DFT results

r2SCAN+rVV10 predicts that yttrium cobalt carbide (Y2CoC) in Immm has a V/N of 20.2 Å³ per atom.
r2SCAN+rVV10 shifted to the HSE06 gap predicts that ordered Rb0.5Na0.5MgAs in P4mm has a calculated excess of the optical onset over the energy gap of 0.10 eV, a threshold energy for direct absorption of 10 per micrometer of 2.73 eV, a 589 nm absorption coefficient due to k-conserving transitions of 4.6 per μm and a maximum theoretical PV efficiency for a 0.5-micrometer-thick absorber (direct absorption only) of 27.6 %.
r2SCAN meta-GGA predicts that vanadium platinum silicide (V6PtSi) in Pm-3 (remark: without LO-TO splitting) has a highest phonon wavenumber at q = 0 (without LO–TO splitting) of 329 cm⁻¹.
DFT (PBEsol) gives Ga2B3N3P2 in I-4m2 (P = 6 GPa) (remark: doubtful) a mean density of states in a window of roughly ±0.2 eV centred on EF of 0.243 states/eV per atom.